We ran r²SCAN on CuS₄V₂ [I4₁/amd] and found that its net moment is 3.00 μB per formula unit.
When AgAs₁₆In₁₅ [I-43m] is calculated with r2SCAN+rVV10, the magnetic moment is 0.00 μB/formula unit.
We ran r2SCAN+rVV10 on pilsenite (Bi4Te3) [R-3m] and found that its magnetic moment is 0.00 μB per formula unit.
We ran r²SCAN on BaMn₂O₄ [Pbcm] and found that its net magnetic moment per formula unit is 0.00 μB.
We ran r²SCAN on N₂SY₂Zn [R3m] and found that its net magnetic moment per formula unit is 0.00 μB.
We ran r2SCAN+rVV10 on Y2NiO4 [I4/mmm] and found that its net magnetic moment is 0.00 μB per formula unit.
When Fe6Sn [R-3m] is calculated with r²SCAN, the total spin moment is 15.65 μB per formula unit.
We ran r²SCAN on IrN₂Sr₂ [I4/mmm] and found that its net magnetic moment is 0.00 μB per formula unit.
When Ga₅W₂ [P4/mbm] is calculated with r2SCAN+rVV10, the magnetic moment per formula unit is 0.00 μB.
When W2NiRhB2 [Pmn21] is calculated with r²SCAN, the magnetic moment is 0.00 μB per formula unit.
We ran r²SCAN on H₆Rh₂Sr [Fd-3m] and found that its magnetic moment per formula unit is 0.00 μB.
We ran LDA on Co₂FeGa [Fm-3m] and found that its magnetic moment per formula unit is 4.93 μB.
We ran r²SCAN on Ta₈Zn₃ [C2/m] and found that its total magnetic moment is 0.00 μB per formula unit.
When LaPd5 [P6/mmm] is calculated with r²SCAN, the magnetic moment is 0.00 μB/formula unit.
We ran r2SCAN+rVV10 on BaOTeZn [Cmcm] and found that its magnetic moment is 0.00 μB/formula unit.
When CoIrNi2Cu8 [I4/mmm] is calculated with optPBE-vdW (remark: another spin order may be lower), the magnetic moment is 2.25 μB per formula unit.